Formula & Method & Remark & Result \\
\hline
film of Tl on Ga2AsSb(001) & r²SCAN with HSE06 band edges & this method failed a lab check: a barrier's change between two contacts on one III–V crystal; this method failed a lab check: a barrier's change between two nitrides or other such compounds on Si or Ge & Ec − EF at the interface 0.29 eV; EF − Ev at the interface 0.12 eV \\
film of NbC on ZnO(10-10) & r²SCAN with HSE06 band edges & this method failed its lab check & Ec − EF at the interface 0.33 eV; EF − Ev at the interface 2.17 eV \\
a-Mg0.6La0.4O1.2–ML MoS2 interface & r²SCAN with hybrid band edges & a learned potential made the glass; this method failed its lab check & conduction band offset of Mg0.6La0.4O1.2 with respect to MoS2 3.399 eV; valence band offset of MoS2 with respect to Mg0.6La0.4O1.2 -0.094 eV \\
face-centered cubic Pd(111)/hexagonal CaAgP(10-10) interface & r²SCAN+rVV10 with HSE06 band edges & this method failed a lab check: a barrier's change between two metals on one substrate & Ec − EF at the interface 0.01 eV; EF − Ev at the interface 0.13 eV \\
cubic HfRu(111)/rhombohedral RbDyS2(10-14) interface & r²SCAN+rVV10 with HSE06 band edges & this method failed a lab check: a barrier's change between two metals on one substrate; 4f levels left out & Ec − EF at the interface 0.38 eV; EF − Ev at the interface 2.76 eV \\
cubic RuAl(100)/hexagonal InN(11-20) interface & r²SCAN+rVV10 with HSE06 band edges & this method failed a lab check: a barrier's change between two metals on one substrate & Ec − EF at the interface -0.89 eV; EF − Ev at the interface 1.57 eV \\
La2Sb on ZnO(10-10) & r²SCAN with HSE06 band edges & this method failed its lab check & Ec − EF at the interface -0.30 eV; EF − Ev at the interface 2.80 eV \\
tetragonal NbRu(110)/monoclinic SrAl4O7(001) interface & r²SCAN+rVV10 with HSE06 band edges & this method failed a lab check: a barrier's change between two metals on one substrate & Ec − EF at the interface 1.55 eV; EF − Ev at the interface 4.04 eV \\